Simulation summary

[HSE12s] tetragonal Bi (bismuth) (space group No. 139): electronic density of states near the Fermi level (within about 0.2 eV) = 0.568 states/eV per atom, ⟨v_F⟩ = 15.65 10⁵ m/s